DFT results

| Compound | Space group | System | Functional | Remark | Result | measured |
|---|---|---|---|---|---|---|
| rhombohedral Ag4Mn3Te8 | R-3m, No. 166 | - | r2SCAN+rVV10 | - | field gradient Vzz (Mn) 0.36 ×10²¹ V/m²; field gradient's asymmetry (Mn) 0.82; quadrupole coupling size (Mn) 2.85 MHz; highest NQR line (Mn) 0.775 MHz | - |
| trigonal CoF6RbSb | P3, No. 143 | - | r2SCAN+U | - | mean electron mass 22.00 m_e | - |
| FeB-type LaSi | - | - | r2SCANh | - | energy of formation -0.84 eV/atom | formation enthalpy = -130 kJ/mol (298 K) |
| orthorhombic Ta5Zn | Cmmm, No. 65 | - | r2SCAN meta-GGA | - | unscreened plasma energy of free electrons 4.65 eV; least unscreened plasma energy over polarisations 3.66 eV; lowest plasmon 20.72 eV; plasmonic quality −ε1/ε2 at 633 nm 0.10; sunlight absorbed by an opaque piece 38 %; daylight through a 10 nm film 19 % | - |
| triclinic C6H26N4O10S2 | P-1, No. 2 | - | r2SCAN+rVV10 shifted to the HSE06 gap | - | onset of direct absorption at 1 per μm 8.00 eV; calculated onset above band gap 0.54 eV; onset of direct absorption at 10 per μm 9.22 eV; direct absorption at 589 nm 0.00 per μm; efficiency of an ideal solar cell 0.5 μm thick by direct absorption 0.0 % | - |
| orthorhombic BrCl2ITi2 | Pmn21, No. 31 | - | HSE06 hybrid DFT | - | sizes of the largest moments within atomic spheres (Ti) 1.56 μB | - |
| Ir1−xRhx (x = 0.508) | Fm-3m, No. 225 | random substitutional alloy | r2SCAN meta-GGA | - | volume 13.9 Å³/atom | - |
| monoclinic Au3Pd4Ta | C2/m, No. 12 | - | r2SCAN meta-GGA | - | permittivity at 633 nm (ε1) 5.3; permittivity at 633 nm (ε2) 28 | - |
| monoclinic I4InMnRb | P21/m, No. 11 | - | r2SCAN+U+rVV10 | - | mean spins with what they induce (Mn) 5 μB | - |
| InP (110) (F-43m) deposited on LaP (100) (Fm-3m), lattice match 2 | - | - | r2SCAN+rVV10 | - | work of separation 0.682 J/m²; shortest distance across 2.23 Å; interface dipole 0.546 eV | - |
| tetragonal AgCuGeTe4Zn | I-4, No. 82 | under biaxial strain of -0.75% in the (001) plane | MACE-MPA-0 (machine-learned potential) | - | lowest optical phonon at the zone centre (negative if imaginary) 37.95 cm⁻¹ | - |
| monoclinic Au3Cu2La2 | C2/m, No. 12 | under an applied pressure of 1 GPa | DFT (PBEsol) | - | reflectance at 589 nm 55.32 %; refractive index at 589 nm 2.528; extinction coefficient at 589 nm 3.191; refractive index at 193 nm 1.387; extinction coefficient at 193 nm 1.986 | - |
| triclinic C8H32Mg2N2O24 | P-1, No. 2 | - | r2SCAN+rVV10 | - | field gradient Vzz (N) -9.80 ×10²¹ V/m²; field gradient's asymmetry (N) 0.37; quadrupole coupling size (N) 4.84 MHz; highest NQR line (N) 4.09 MHz; field gradient Vzz (Mg) -0.39 ×10²¹ V/m²; field gradient's asymmetry (Mg) 0.20 | - |
| monoclinic Ba3P2Sb2SrZn2 | Pm, No. 6 | constrained to the Ba3SrZn2As2Sb2 lattice | DFT (PBEsol) | - | lowest optical phonon at the zone centre (negative if imaginary) 42.96 cm⁻¹ | - |
| InxAl1−xN (x = 0.3125)–InxGa1−xN (x = 0.0625) heterointerface, strained to GaN (10−10) | - | - | HSE06 + SOC | - | calculated first layer's gap 3.025 eV; calculated second layer's gap 2.991 eV | - |
| hexagonal F6H8MnN2 | P63mc, No. 186 | - | HSE06 hybrid DFT | - | sizes of the largest moments within atomic spheres (Mn) 2.54 μB | - |
| tetragonal Ru4ZnZr3 | P4/mmm, No. 123 | - | r2SCAN meta-GGA | - | states at the Fermi level 0.39 per eV per atom | - |
| triclinic GdO3V | P-1, No. 2 | - | r2SCAN+U | has imaginary modes | most imaginary phonon frequency -16 cm-1; highest phonon frequency 646 cm-1; highest longitudinal phonon frequency at gamma 639 cm-1 | - |
| monoclinic C12H18Br4 | Cc, No. 9 | - | r2SCAN+rVV10 shifted to the HSE06 gap | - | onset of direct absorption at 1 per μm 5.37 eV; calculated onset above band gap 0.02 eV; onset of direct absorption at 10 per μm 5.92 eV; direct absorption at 589 nm 0.00 per μm; efficiency of an ideal solar cell 0.5 μm thick by direct absorption 0.0 % | - |
| forsterite (Mg2O4Si) | - | neutral O vacancy, Wyckoff position 4c at (0.41, 0.25, 0.27), O-rich limit | r2SCAN meta-GGA | - | defect formation energy 6.42 eV | - |
| rhombohedral Cd6S3Se2Te | R3m, No. 160 | - | r2SCAN meta-GGA | - | volume 28.2 Å³/atom | - |
| SrCuAuP | P4/nmm | - | r2SCAN meta-GGA | - | states at the Fermi level 0.38 per eV per atom | - |
| monoclinic Ga2OY6 | P21/c, No. 14 | - | r2SCAN meta-GGA | - | shear modulus 36.1 GPa; Young's modulus 91.1 GPa; Poisson ratio 0.26; density 5.10 g/cm³; hydrostatic bulk modulus 63.4 GPa; universal anisotropy index 0.38 | - |
| Zn0.8125Mg0.1875Se/Ge on Ge(110) | - | - | HSE06 + SOC | this method failed a lab check: barrier for electrons | electron barrier from the first layer into the second -0.094 eV | - |